First-principles data

SnMn3H (Pm-3m, no. 221) by r²SCAN => unit cell volume 64.85 Å³, number of atoms in the cell 5, volume per atom 12.97 Å³
Ni3Ce (P6_3/mmc, no. 194) by r2SCAN+rVV10 => unit cell volume (Z = 2) 112.1 Å³
A15 AuNb3 by MACE-MPA-0 (machine-learned potential) => unit cell volume (8 atoms) 142.4 Å³
GePtF6 (R-3m) by GGA-PBE => unit cell volume (hexagonal axes, 24 atoms) 426.2 Å³